With DFT (r2SCAN), we obtain for TiRu3O8 [Immm, #71] a shortest Ru–O distance of 1.90 Å and a shortest Ti–O distance of 1.93 Å.
Calculations on RbLiCe2Se4 [Cmcm, #63] with r²SCAN+rVV10 yield a shortest Li–Se distance of 2.51 Å, a shortest Ce–Se distance of 2.94 Å and a shortest Rb–Se distance of 3.43 Å.
Calculations on CsRb2CrCl6 [P2_1/c, #14] with r²SCAN+U+rVV10 yield a shortest Cr–Cl distance of 2.36 Å, a shortest Rb–Cl distance of 3.20 Å and a shortest Cs–Cl distance of 3.31 Å.
With DFT (r2SCAN), we obtain for UFe3B2 [P6/mmm] a shortest Fe–B distance of 2.08 Å and a shortest U–B distance of 2.90 Å.
Calculations on Rb3TlTh2Se6 [C2/m] with r²SCAN+rVV10 yield a shortest Th–Se distance of 2.75 Å, a shortest Tl–Se distance of 3.23 Å and a shortest Rb–Se distance of 3.31 Å.
Calculations on NdPd2As2 [I4/mmm, #139] with DFT (r2SCAN) yield a shortest As–As distance of 2.49 Å, a shortest Pd–As distance of 2.54 Å and a shortest Nd–As distance of 3.27 Å.
With DFT (r2SCAN), we obtain for Ba10Bi7Sb3O30 [P-1, #2] a shortest Sb–O distance of 2.00 Å, a shortest Bi–O distance of 2.11 Å and a shortest Ba–O distance of 2.70 Å.
Calculations on Ba2Au3Sn4Bi [P-4m2, #115] with DFT (r2SCAN) yield a shortest Au–Sn distance of 2.71 Å, a shortest Sn–Bi distance of 2.97 Å and a shortest Ba–Sn distance of 3.71 Å.
Calculations on Tm4RhIn [F-43m] with DFT (r2SCAN) yield a shortest Tm–Rh distance of 2.77 Å, a shortest In–In distance of 3.15 Å and a shortest Tm–In distance of 3.17 Å.
With DFT (r2SCAN), we obtain for MgZnO2 [Pmc21] a shortest Mg–O distance of 1.96 Å and a shortest Zn–O distance of 1.97 Å.
With DFT (r2SCAN), we obtain for CaScAu2Si2 [P-6m2, #187] a shortest Au–Si distance of 2.51 Å, a shortest Sc–Si distance of 2.84 Å and a shortest Ca–Au distance of 3.11 Å.
Calculations on Tutton's salt Cs2Mg(SO4)2·6H2O with DFT (r2SCAN) yield a shortest H–O distance of 0.98 Å, a shortest S–O distance of 1.48 Å, a shortest Mg–O distance of 2.05 Å and a shortest Cs–O distance of 3.05 Å.